Calculated properties

We ran LDA on cubic CsPbF3 in Pm-3m and found that its unit cell volume (Z = 1) is 106.1 Å³.